{"formula": "tin disulfide (SnS₂)", "sg": "Fd-3m, cubic", "case": "Al_{Sn}, under the most favorable growth conditions for the defect", "xc": "r2SCAN with HSE06 band edges", "defect formation energy at mid-gap [eV]": 0.85}
{"formula": "21R-silicon carbide", "xc": "r2SCAN meta-GGA", "heat of formation [eV per atom]": -0.3, "experiment": "SiC (phase not stated): formation enthalpy -65.3 kJ/mol, or -0.338 eV/atom (298 K, marked uncertain)"}
{"formula": "Al₀.₅Ti₀.₅O₁.₅N₀.₁₇ in contact with 4H-SiC", "xc": "dielectric-dependent PBE0", "remark": "a learned potential made the glass", "calculated insulator band gap [eV]": 4.871}
{"formula": "La3Y2ScTe6", "sg": "C2/m", "xc": "r2SCAN+rVV10", "elastic constant C11 [GPa]": 148, "elastic constant C12 [GPa]": 20.2, "elastic constant C13 [GPa]": 26.4, "elastic constant C22 [GPa]": 97.5, "elastic constant C23 [GPa]": 74.7, "elastic constant C33 [GPa]": 92.4}
{"formula": "InSr₂TeS₅", "sg": "Cmc2₁, orthorhombic", "xc": "r2SCAN+rVV10", "average Bader charge of Sr [e]": 1.56, "average Bader charge of In [e]": 1.29, "average Bader charge of Te [e]": 0.91, "average Bader charge of S [e]": -1.06}
{"formula": "ordered GaSb₀.₅P₀.₅", "sg": "I-42d, tetragonal", "case": "conduction electrons", "xc": "r2SCAN + SOC", "900 K Seebeck coefficient when doped to 1e+18 carriers per cubic centimeter [uV/K]": -650, "900 K Seebeck coefficient when doped to 1e+19 carriers per cubic centimeter [uV/K]": -456, "900 K Seebeck coefficient when doped to 1e+20 carriers per cubic centimeter [uV/K]": -267, "900 K Seebeck coefficient when doped to 1e+21 carriers per cubic centimeter [uV/K]": -120}
{"formula": "sodium magnesium hafnium oxide (Na₂MgHfO₄)", "sg": "P2/m, monoclinic", "xc": "HSE06 hybrid DFT", "calculated min. direct gap [eV]": 5.70, "calculated E_g^SOC [eV]": 5.69, "calculated E_g^dir (with SOC) [eV]": 5.69}
{"formula": "yttrium scandium aluminum nitride (Y₂ScAlN₄)", "sg": "C2/m, monoclinic", "case": "Hf_{Y}, 1-in-8 replacement", "xc": "MACE-MPA-0 (machine-learned potential)", "ΔE_sub [eV]": -1.1}
{"formula": "intermetallic Mg₈PtBi₂", "sg": "C2/m, monoclinic", "xc": "r2SCAN meta-GGA", "mean Mg Bader volume [Å³]": 12.2, "mean Pt Bader volume [Å³]": 59.9, "mean Bi Bader volume [Å³]": 55.3}
{"formula": "Sr3AlO4F", "sg": "I4/mcm", "xc": "HSE06 hybrid DFT", "optical permittivity ε_opt": 3.09, "refr. index": 1.76, "refractive index anisotropy (Δn)": 0.006, "reflectivity below the band gap": 0.075, "α_el [Å³ per formula unit]": 12.5}
{"formula": "HfMn4P2", "sg": "P42/mnm", "xc": "r2SCAN meta-GGA", "minimum manganese–phosphorus bond distance d_min [angstrom]": 2.29, "minimum hafnium–phosphorus bond distance d_min [angstrom]": 2.79}
{"formula": "MnIn2Cr2S6", "sg": "C2/m", "xc": "r2SCAN meta-GGA", "remark": "may be too low, without LO-TO splitting", "phonon cut-off frequency ν_max [1/cm]": 300}
{"formula": "sodium calcium neptunium sulfide (Na₃Ca₂NpS₆)", "sg": "C2/m, monoclinic", "xc": "r2SCAN meta-GGA", "electron effective mass m_n* (density of states) [m_e]": 3.7, "effective density of states in the conduction band at 300 K [per cm³]": 1.8e+20, "spacing of the two lowest conduction bands in the spin channel of the CBM [eV]": 0.06, "separation between the spin-up and spin-down conduction band minima [eV]": 0.89, "hole effective mass m_p* [m_e]": 5.6, "density-of-states mass m_d* for holes [m_e]": 4.5}
{"formula": "Ta₂Te₂S", "sg": "P2₁/m, monoclinic", "xc": "r2SCAN, harmonic", "min ω_opt(Γ) (r2SCAN, < 0 if imaginary) [1/cm]": 68, "maximum Γ-point phonon frequency ω_max (r²SCAN, no non-analytic term correction) [1/cm]": 371, "ω_min at cell-doubling q-points (r2SCAN, negative if imaginary) [1/cm]": 27, "largest-magnitude imaginary frequency in the r2SCAN phonon spectrum (shown as negative, 0 if none) [1/cm]": 0, "r²SCAN maximum phonon frequency ω_max [1/cm]": 371, "average phonon frequency ⟨ω⟩ calculated with r2SCAN [1/cm]": 161}
{"formula": "lanthanum cobalt germanide (LaCoGe₃)", "sg": "I4mm, tetragonal", "xc": "r2SCAN meta-GGA", "elastic constant C11 [GPa]": 189, "elastic constant C12 [GPa]": 61.3, "elastic constant C13 [GPa]": 62.0, "elastic constant C33 [GPa]": 180, "elastic constant C44 [GPa]": 54.4, "elastic constant C66 [GPa]": 64.8}
{"formula": "cesium niobium sulfide (Cs₃Nb₂S₁₁)", "sg": "P2₁/c, monoclinic", "xc": "r2SCAN+rVV10", "elastic constant C11 [GPa]": 26.9, "elastic constant C12 [GPa]": 14.4, "elastic constant C13 [GPa]": 12.2, "elastic constant C22 [GPa]": 30.9, "elastic constant C23 [GPa]": 10.0, "elastic constant C33 [GPa]": 29.0}